We ran LDA on rhombohedral MgGe2 (R-3m) and found that its cell volume (hexagonal axes, Z = 3) is 184.0 Å³.

When orthorhombic Pd6CuZn2 (Fmmm) is calculated with r2SCAN, the cell volume (Z = 4) is 507.2 Å³.